* Sr₂CaSnTe₂Se₂ (P2/m): GGA-PBEsol longitudinal wave speed c_L in a polycrystal 3.910 km/s, polycrystalline transverse sound velocity 2.235 km/s, Debye temperature from elastic constants 235.2 K
* V₆CoRh (Pm-3): PET-OMat-S (machine-learned potential) longitudinal wave speed c_L in a polycrystal 6.648 km/s, polycrystalline transverse sound velocity 3.564 km/s, Debye temperature from elastic constants 502.5 K